Simulation summary

crystal, space group, case, method, remark, result
Sn3Ba2O8, No. 12, Ba 3d5/2 core electrons, DFT-HSE06, -, binding energy relative to the valence band maximum 772.90 eV
Ag2TaSbO6, Fm-3m, -, DFT-r2SCAN, -, Vzz at the Ag nucleus 0.00 ×10²¹ V/m²; Vzz at the Ta nucleus 0.00 ×10²¹ V/m²; Vzz at the Sb nucleus 0.00 ×10²¹ V/m²; Vzz at the O nucleus 8.05 ×10²¹ V/m²; η of the EFG at O 0.00; size of the O NMR quadrupolar coupling CQ 4.99 MHz
amorphous Fe62B33W5, -, -, DFT-r2SCAN, a learned potential made the glass; this method failed its lab check, lattice thermal conductivity κL at 300 K 0.75 W/m-K
Ni7Mo6, No. 166, -, PBEsol+DMFT, -, largest local d moment surviving at long times in the paramagnet 0.172 μ_B; maximum equal-time d-shell moment 1.802 μ_B; mass enhancement factor 1.340
hexagonal BaAgP(0001)/monoclinic MgGeO3(110), -, -, r²SCAN+rVV10, -, ideal work of separation 0.555 J/m^2; smallest cross-interface atomic separation 2.78 Å; interface dipole potential step ΔV -1.74 eV
TiGe3C4, No. 156, -, DFT-r2SCAN, -, lowest optical phonon frequency at Γ (imaginary shown as negative) 103.8 cm^-1; in-plane (⊥ c) lattice thermal conductivity at 300 K 142.1 W/m-K; directionally averaged lattice thermal conductivity at 300 K without isotope scattering 242.0 W/m-K
Pb4HgSe5, I4/mmm, -, r²SCAN+rVV10, -, imaginary part of the dielectric constant due to interband transitions at 0.5 eV 0.30; imaginary part of the dielectric constant due to interband transitions at 0.75 eV 0.12; imaginary part of the dielectric constant due to interband transitions at 1 eV 1.0; imaginary part of the dielectric constant due to interband transitions at 1.25 eV 3.4; imaginary part of the dielectric constant due to interband transitions at 1.5 eV 7.3; imaginary part of the dielectric constant due to interband transitions at 2 eV 20
diamond cubic Si, Fd-3m, Al on Si's site next to Au on Si's site, DFT-HSE06, -, "E_bind (Fermi energy at the valence band edge, positive means attraction) 1.32 eV; E_bind (Fermi energy at mid-gap, positive means attraction) 0.78 eV; E_bind (Fermi energy at the conduction band edge, positive means attraction) 0.46 eV; E_bind (neutral defects, positive means attraction) 1.35 eV"
CrCs2Cl6, No. 186, -, r²SCAN+U+rVV10, -, electron effective mass mn* (density of states) 4.2 mₑ; electron effective density of states (Nc) at 300 K 2.2e+20 per cm³; separation between the lowest conduction band and the next one of the same spin 0.00 eV; separation between the spin-up and spin-down conduction band minima 1.94 eV; mh 4.9 mₑ; DOS effective mass m*_DOS (holes) 6.1 mₑ
Sc2Cu6Al5, Pm-3, -, DFT-r2SCAN, -, shear modulus 84.0 GPa; Young's modulus of elasticity 206 GPa; negative ratio of transverse to axial strain 0.22; ρ 5.42 g/cc; bulk modulus (K) 124 GPa; universal anisotropy index A^U 0.04
La5Al2Sn, I4/mcm, -, DFT-r2SCAN, -, (ρλ)_max (worst transport axis) 41.2 ×10⁻¹⁶ Ω m²; current spin polarization -4 %
TiIBr, No. 31, -, r²SCAN+U+rVV10 shifted to the HSE06 gap, -, calculated absorption edge offset above Eg 0.20 eV; direct absorption edge (α = 10 μm⁻¹) 3.73 eV; α at 589 nm (direct transitions only) 0.00 per μm; maximum theoretical PV efficiency for a 0.5-micrometer-thick absorber (direct absorption only) 5.9 %
IrY3O7, No. 11, -, DFT-r2SCAN, -, C11 299 GPa; C12 113 GPa; C13 107 GPa; C22 299 GPa; C23 88.4 GPa; C33 240 GPa
ordered Cd0.5Zn0.5Se, No. 122, -, r²SCAN+rVV10, -, bulk modulus 61 GPa
CoDyC(001) slab, No. 131, "terminated by CoC over Dy and, on the other side, terminated by Dy over CoC", DFT-r2SCAN, -, γ_avg 2.26 J/m^2; half the trace of the mean surface stress tensor (tensile positive) 0.7 N/m
In4Pd2La, No. 62, -, DFT-r2SCAN, -, Vzz at the La nucleus 6.80 ×10²¹ V/m²; η of the EFG at La 0.95; size of the La NMR quadrupolar coupling CQ 33.8 MHz; highest zero-field quadrupole resonance frequency of the La nuclei 6.55 MHz
Sn2Cd2CaBaP4, No. 160, -, r²SCANh, -, volume per atom 25.1 Å3/atom
TlTiSnCl6, C2/c, -, r²SCAN+U+rVV10, -, electron effective mass mn* (density of states) 9.0 mₑ; electron effective density of states (Nc) at 300 K 6.8e+20 per cm³; separation between the lowest conduction band and the next one of the same spin 0.00 eV; separation between the spin-up and spin-down conduction band minima 0.61 eV; mh 2.5 mₑ; DOS effective mass m*_DOS (holes) 1.4 mₑ
half-Heusler NiErSb, -, -, DFT-HSE06, 4f levels left out, calculated Eg 0.42 eV
BaSrZn2O2Te2, P3m1, -, DFT-r2SCAN, -, formation energy per atom -1.83 eV/atom
VTl2I4Br2, No. 12, -, r²SCAN+U+rVV10, -, E_hull 98 meV/atom; ρ 6.15 g/cc; formation energy with SOC -0.594 eV/atom
Mg26LiSe26I, No. 216, -, HSEsol, -, ρ 3.33 g/cc; energy relative to competing phases 52 meV/atom
strontium magnesium tetrafluoride, No. 36, Li substitutional on Mg (Li(Mg)), DFT-HSE06, further charges may be stable, acceptor ionization energy (0/−1) 1.32 eV; (0/−1) acceptor level below the conduction band 7.80 eV
Rb4Fe2S5, P-1, -, r²SCAN+rVV10, without LO-TO splitting, ω_max(Γ) 385 cm^-1
NiCo4Nb, No. 216, "Ta substitutional on Nb (Ta(Nb)), 1/4 substitution", DFT-r2SCAN, -, a-axis lattice constant 6.597 Å; mean dopant-site bond length (CN = 16) 2.759 Å; relative change in volume per atom -0.185 %
BiLa3Te6, No. 36, -, r²SCAN+rVV10 shifted to the HSE06 gap, -, calculated absorption edge offset above Eg 0.44 eV; direct absorption edge (α = 10 μm⁻¹) 1.78 eV; α at 589 nm (direct transitions only) 15 per μm; maximum theoretical PV efficiency for a 0.5-micrometer-thick absorber (direct absorption only) 20.5 %
Ti2CS MAX phase, -, holes, r²SCAN + SOC, "The undoped crystal's own electrons and holes change the coefficient by 10 μV/K or more up to 10²¹ per cm³ at 300 K, up to 10²¹ at 600 K and up to 10²¹ at 900 K, and the second set's often at heavier doping and lower temperature too. Those values, of which some even have their sign reversed, hang on the overlap, and on giving electrons and holes the same relaxation time. r2SCAN can close a real gap", "Seebeck coefficient (1e+18 cm⁻³ doping, 300 K) -23 uV/K; Seebeck coefficient (1e+19 cm⁻³ doping, 300 K) -23 uV/K; Seebeck coefficient (1e+20 cm⁻³ doping, 300 K) -22 uV/K; Seebeck coefficient (1e+21 cm⁻³ doping, 300 K) -6 uV/K"
Zn2RuZr3, No. 164, -, DFT-r2SCAN, -, size of the Zn NMR quadrupolar coupling CQ 0.180 MHz; highest zero-field quadrupole resonance frequency of the Zn nuclei 0.054 MHz
Ni3Nb3C, No. 227, -, DFT-r2SCAN, -, bulk modulus 219 GPa
Tl2SrZrSe4, P2/m, -, r²SCAN + SOC, -, r2SCAN+SOC band gap 0.22 eV
Li2MgSe2, P-3m1, -, r²SCAN+rVV10, -, volume per atom 18.5 Å3/atom
Sc2ZnSe4 spinel, -, -, G₀W₀@r²SCAN (with r²SCAN's spin-orbit coupling added), -, calculated minimum direct gap minus fundamental gap from G0W0 with spin-orbit coupling 0.00 eV